{"compound": "MnO6Sc2Sn", "space_group": "R3, no. 146", "method": "r2SCAN+U", "rms displacement at 298 K (O, c) [Å]": 0.079, "rms displacement at 298 K (O, perpendicular to c) [Å]": 0.073}